Calculated properties

Q: What does DFT (r2SCAN) give for Li2PtGa (space group #216) (remark: without LO-TO splitting)?
A: The highest Γ-point phonon frequency is 430 cm-1.